DFT results

| Formula | Symmetry | Theory | Result |
|---|---|---|---|
| monoclinic HfSe4V | P2/m | r2SCAN+rVV10 | net magnetic moment 0.19 μB/atom |
| orthorhombic InNaO6Te2 | Pbca | r2SCAN | cohesive energy 3.96 eV per atom |